DFT results

At the PW91 level, B2 BePd in Pm-3m shows a conventional cell volume (Z = 1) of 22.76 Å³. According to PBEsol, rhombohedral AgLi in R-3m has a unit cell volume (hexagonal axes) of 90.06 Å³ and a number of formula units Z of 3. According to LDA, cubic Ag2O in Pn-3m has a unit cell volume (Z = 2) of 101.1 Å³. According to PBEsol, Ba3W2N6 in I4/mmm has a unit cell volume of 357.5 Å³, a number of formula units Z of 2 and a volume per atom of 16.25 Å³. At the r²SCAN+rVV10 level, monoclinic RbBi in P2_1/c shows a cell volume (16 atoms) of 707.5 Å³ and a volume per atom of 44.22 Å³. According to PBEsol, monoclinic SrGeSe3 in C2/m has a unit cell volume of 540.6 Å³ and a number of formula units Z of 4. At the PBEsol level, rhombohedral Mg2Zn3O5 in R3m shows a cell volume (hexagonal axes, 30 atoms) of 355.0 Å³ and a volume per atom of 11.83 Å³. According to r²SCAN, tetragonal LaCo2As2 in I4/mmm has a unit cell volume (10 atoms) of 172.6 Å³. According to r²SCAN-L, trigonal PtPd2 in P-3m1 has a unit cell volume of 46.11 Å³ and a number of atoms in the cell of 3. At the LAK level, YLuF6 in P2/m shows a volume of the conventional unit cell of 113.0 Å³ and a number of atoms in the cell of 8. At the r²SCAN level, orthorhombic IrFeZn6 in Pmm2 (remark: not the ground state) shows a unit cell volume (Z = 1) of 107.8 Å³. At the r²SCANh level, tetragonal LiCuSe in I4/mmm shows a unit cell volume (Z = 8) of 568.1 Å³. At the rVV10 level, WMo2NbSe8 in P3m1 shows a cell volume of 260.7 Å³, a number of formula units Z of 1 and a volume per atom of 21.72 Å³. At the PBE level, spinel MgAl2S4 shows a cell volume of 1080 Å³ and a number of atoms in the cell of 56. At the PBEsol level, tetragonal LiTbMgHg4 in I-4m2 shows a conventional cell volume (14 atoms) of 290.2 Å³. According to r²SCAN, orthorhombic CaZnH4 in Cmcm has a conventional cell volume of 290.4 Å³, a number of atoms in the cell of 24 and a volume per atom of 12.10 Å³. According to PET-OMat-S (machine-learned potential), FeNi2B3 in C2/m has a unit-cell volume of 191.1 Å³ and a number of atoms in the cell of 24. According to r²SCAN+SOC, tetragonal BaLaIr2Ge2 in P4mm has a unit cell volume (6 atoms) of 145.1 Å³. At the PET-MAD-S 1.6 (machine-learned potential) level, Y2Au2ZnHg2 in P1 shows a volume of the conventional unit cell (7 atoms) of 151.6 Å³. At the SevenNet-l3i5 (machine-learned potential) level, Ni2SnBi in P3m1 shows a volume of the unit cell (16 atoms) of 297.6 Å³. At the LDA level, monoclinic Pb3SnS4 in C2/m shows a unit cell volume of 392.9 Å³ and a number of atoms in the cell of 16. According to PET-MAD-S 1.6 (machine-learned potential), trigonal ZnSiN2 in P3m1 has a unit cell volume (4 atoms) of 41.73 Å³. According to CHGNet 0.3.0 (machine-learned potential), M-Nb2O5 in I4/mmm has a unit cell volume of 1664 Å³ and a number of atoms in the cell of 112. At the PBEsol level, In3GaN4 in Pm shows a unit cell volume of 117.2 Å³ and a number of formula units Z of 1. According to HSE06+D3(BJ), rhombohedral K2PdBr6 in R-3 has a cell volume V (hexagonal axes) of 771.1 Å³ and a number of atoms in the cell of 27. According to r²SCAN+SOC, tetragonal Ti2Nb2WRu3 in P4mm has a unit cell volume of 123.7 Å³ and a number of formula units Z of 1. According to r²SCAN, orthorhombic Zr2Mn2BeSn in Cmcm has a volume of the conventional unit cell (Z = 4) of 415.7 Å³ and a volume per atom of 17.32 Å³. According to PET-OMAD-S (machine-learned potential), tetragonal AlGaSe5 in I-4 has a volume of the conventional unit cell of 331.1 Å³ and a number of atoms in the cell of 14. At the LDA level, InCu3O2 in Cmme (remark: doubtful: it relaxed to a cell whose proportions differ from the given one's by over 8%) shows a volume of the conventional unit cell of 339.9 Å³, a number of formula units Z of 4 and a volume per atom of 14.16 Å³. At the optB88-vdW level, cubic Tl2SnCl6 in Fm-3m shows a unit cell volume (Z = 4) of 1015 Å³ and a volume per atom of 28.21 Å³. According to r²SCAN, Cs2CuF6 in I4/mmm has a volume of the unit cell of 355.7 Å³ and a number of atoms in the cell of 18. At the EAM (force field) level, orthorhombic Zr3CoAu5Al3 in Imm2 (remark: doubtful: it relaxed to a cell whose proportions differ from the given one's by over 8%) shows a volume of the unit cell (24 atoms) of 447.9 Å³ and a volume per atom of 18.66 Å³.